DFT results

According to r2SCAN+rVV10, Cm2SiI2 (space group P-3m1) has a Cm 6d orbital occupancy per atom of 2.0, a Cm 5f orbital occupancy per atom of 7.1, a centroid of the occupied Cm 5f PDOS (E_F = 0) of -3.41 eV, a Si 3p electron count per atom (filled states) of 3.1, an occupied Si 3p band center relative to the Fermi level of -1.13 eV and an I 5p electron count per atom (filled states) of 5.2.
According to r2SCAN+U, tetragonal TlVCl2F (space group P4/mmm) has a Cl 3p electron count per atom (filled states) of 5.5, a VBM-referenced center of mass of the occupied Cl 3p partial DOS of -4.08 eV, a F 2p electron count per atom (filled states) of 5.7 and a VBM-referenced center of mass of the occupied F 2p partial DOS of -5.01 eV.
According to r2SCAN+U, rhombohedral Bi4Co6O19 (space group R3) has a Bi 6s electron count per atom (filled states) of 1.8, an occupied Bi 6s band center relative to the Fermi level of -8.53 eV, a Bi 6p electron count per atom (filled states) of 1.2, an occupied Bi 6p band center relative to the Fermi level of -3.79 eV, a Co 3d electron count per atom (filled states) of 6.9 and an occupied Co 3d band center relative to the Fermi level of -3.68 eV.
According to r2SCAN+rVV10, monoclinic C4H10N4O6 (space group P21/c) has a C 2p electron count per atom (filled states) of 1.6, a VBM-referenced center of mass of the occupied C 2p partial DOS of -5.88 eV, a H 1s electron count per atom (filled states) of 0.5, a VBM-referenced center of mass of the occupied H 1s partial DOS of -7.45 eV, an O 2p electron count per atom (filled states) of 4.6 and a VBM-referenced center of mass of the occupied O 2p partial DOS of -3.44 eV.
According to r2SCAN, Ba5Ho8Zn4O21 (space group I4/m) has a Ba 5p electron count per atom (filled states) of 5.9, a VBM-referenced center of mass of the occupied Ba 5p partial DOS of -11.10 eV, a Ho 5d electron count per atom (filled states) of 1.3, a VBM-referenced center of mass of the occupied Ho 5d partial DOS of -2.75 eV, a Zn 3d electron count per atom (filled states) of 9.9 and a VBM-referenced center of mass of the occupied Zn 3d partial DOS of -4.92 eV.
According to r2SCAN, tetragonal SrMg2AuZn (space group I4mm) has an Au 5d electron count per atom (filled states) of 9.8, an occupied Au 5d band center relative to the Fermi level of -4.94 eV, a Zn 3d electron count per atom (filled states) of 10 and an occupied Zn 3d band center relative to the Fermi level of -7.42 eV.
According to r2SCAN, Y4In5Ga2 (space group P2/m) has an Y 4d electron count per atom (filled states) of 2.1, an occupied Y 4d band center relative to the Fermi level of -1.99 eV, an In 5s electron count per atom (filled states) of 1.1, an occupied In 5s band center relative to the Fermi level of -5.55 eV, an In 5p electron count per atom (filled states) of 2.1 and an occupied In 5p band center relative to the Fermi level of -2.41 eV.
At the r2SCAN level, tetragonal CdFePa2O8 (space group I-4) shows a Pa 5f electron count per atom (filled states) of 1.4, a VBM-referenced center of mass of the occupied Pa 5f partial DOS of -2.05 eV, an O 2p electron count per atom (filled states) of 4.7 and a VBM-referenced center of mass of the occupied O 2p partial DOS of -2.35 eV.